DFT results

crystal; space group; case; functional; result
(Bi₀.₇₅Ru₀.₂₅)₂Te₃; No. 166; substitutionally disordered alloy; r2SCAN+rVV10; "mean nearest neighbour distances (Bi–Te) 3.15 Å; mean nearest neighbour distances (Ru–Te) 2.73 Å"
In0.733Ru0.267Sb; F-43m; random alloy; r2SCAN+rVV10; "mean nearest neighbour distances (In–Sb) 2.83 Å; mean nearest neighbour distances (Ru–Sb) 2.54 Å"
CaV₀.₃₇₅Ti₀.₆₂₅O₃; No. 62; substitutionally disordered alloy; r2SCAN+U; "mean nearest neighbour distances (V–O) 1.94 Å; mean nearest neighbour distances (Ti–O) 1.96 Å"
YSi₀.₂₃₃Ga₀.₇₆₇; No. 63; substitutionally disordered alloy; r²SCAN; "mean nearest neighbour distances (Si–Si) 2.51 Å; mean nearest neighbour distances (Si–Ga) 2.54 Å; mean nearest neighbour distances (Ga–Ga) 2.58 Å"
CuAl₀.₅Ga₀.₅S₂; No. 122; substitutionally disordered alloy; r²SCAN; "mean nearest neighbour distances (Al–S) 2.27 Å; mean nearest neighbour distances (Ga–S) 2.29 Å"
Co₂₁GaHfB₆; No. 225; substitutionally disordered alloy; r²SCAN; "mean nearest neighbour distances (Co–Ga) 2.38 Å; mean nearest neighbour distances (Co–Hf) 2.48 Å"
Fe₀.₅In₀.₅PO₄; No. 63; substitutionally disordered alloy; r2SCAN+U; "mean nearest neighbour distances (Fe–O) 2.05 Å; mean nearest neighbour distances (In–O) 2.16 Å"
Zn0.25Ni0.75Cr2O4; Fd-3m; random alloy; r2SCAN+U; "mean nearest neighbour distances (Zn–O) 1.97 Å; mean nearest neighbour distances (Ni–O) 1.97 Å"